Computed values

Compound	Space group	Theory	Result
ScAgTe2	P-3m1, #164	GGA-PBEsol	cell volume V 100.3 Å³; number of atoms in the cell 4
HfSnSe4	Cmmm, #65	GGA-PBEsol	cell volume V 326.1 Å³; number of formula units Z 2
Pb2MgSnSe4	P2/m, #10	GGA-PBEsol	cell volume V 207.2 Å³; number of formula units Z 1
Rb6Cu2O5	Cm, #8	r²SCAN	cell volume V (Z = 2) 566.5 Å³
CdSnAsSb	Cm, #8	LDA	cell volume V 243.6 Å³; number of atoms in the cell 8
Ga5N2As3	R3m, #160	GGA-PBEsol	cell volume V (hexagonal axes) 536.5 Å³; number of formula units Z 3
Hf4TiW	Amm2, #38	GGA-PBEsol	cell volume V 236.6 Å³; number of formula units Z 2
Hf5Ga3	P63/mcm, #193	r²SCAN	cell volume V 310.6 Å³; number of formula units Z 2
Al2S2Se	I41md, #109	r²SCAN	cell volume V (Z = 4) 491.3 Å³; volume per atom 24.57 Å³
NiTi martensite	-	MS-PBEl	cell volume V (Z = 2) 54.34 Å³
CrTiO5	P-1	r2SCAN+rVV10	cell volume V 162.5 Å³; number of atoms in the cell 14
La4FeSb2Se10	Pbcm	BLYP	cell volume V 1894 Å³; number of formula units Z 4